Computed values

Q: What does DFT-r2SCAN give for LaSbO [P2$_1$/m]?
A: The unit cell volume is 143.0 Å³ and the number of atoms in the cell is 6.

Q: What does DFT-r2SCAN give for Rb$_4$Al$_5$In [Imm2]?
A: The cell volume V is 664.9 Å³ and the number of formula units Z is 2.

Q: What does PET-OMAD-S (machine-learned potential) give for La$_2$Pd$_3$CuGa$_4$ [P$\bar{4}$m2] (remark: doubtful: it relaxed to a cell whose proportions differ from the given one's by over 8%)?
A: The cell volume V is 188.7 Å³, the number of formula units Z is 1 and the volume per atom is 18.87 Å³.

Q: What does DFT-r2SCAN give for Ga$_6$AsSb$_5$ [Cm]?
A: The cell volume (24 atoms) is 667.0 Å³ and the volume per atom is 27.79 Å³.

Q: What does DFT-r2SCAN give for SrNiC [P4$_2$/mmc]?
A: The volume of the unit cell (6 atoms) is 107.0 Å³.

Q: What does r2SCAN+D3(BJ)-ATM give for CsPdO$_6$Br [P312]?
A: The volume of the conventional unit cell is 147.0 Å³ and the number of atoms in the cell is 9.

Task: estimate the DFT-r2SCAN result for B2 caesium bromide.
Answer: conventional cell volume 80.89 Å³ and number of atoms in the cell 2

Q: What does MACE-MPA-0 (machine-learned potential) give for Cd$_2$SeTe [P4/mmm]?
A: The cell volume V is 105.7 Å³, the number of formula units Z is 1 and the volume per atom is 26.42 Å³.

Q: What does revPBE give for alpha-cristobalite silicon(IV) oxide [P4$_1$2$_1$2]?
A: The cell volume V is 189.2 Å³, the number of atoms in the cell is 12 and the volume per atom is 15.77 Å³.

Task: estimate the rSCAN result for CdInGaGeN4 [I-4].
Answer: conventional cell volume (16 atoms) 211.2 Å³ and volume per atom 13.20 Å³

Task: estimate the SevenNet-0 (machine-learned potential) result for ZrNb2C3 [P-3m1].
Answer: unit cell volume 71.72 Å³ and number of atoms in the cell 6

Q: What does r2SCAN+rVV10 give for wurtzite BeS [P63mc]?
A: The cell volume V is 57.65 Å³ and the number of atoms in the cell is 4.

Q: What does SevenNet-l3i5 (machine-learned potential) give for Nb$_6$InSn [Pm$\bar{3}$]?
A: The conventional cell volume is 152.3 Å³ and the number of atoms in the cell is 8.

Q: What does rSCAN give for Hf$_3$TiRh$_4$Sb$_4$ [P$\bar{4}$3m]?
A: The volume of the unit cell is 240.6 Å³ and the number of atoms in the cell is 12.

Task: estimate the DFT-r2SCAN result for Ba$_2$ZrTaO$_6$ [Fm$\bar{3}$m].
Answer: unit cell volume 571.2 Å³, number of formula units Z 4 and volume per atom 14.28 Å³

Q: What does DFT-HSE06 give for Ag3ScCl6 [R-3]?
A: The unit cell volume (hexagonal axes) is 729.6 Å³ and the number of formula units Z is 3.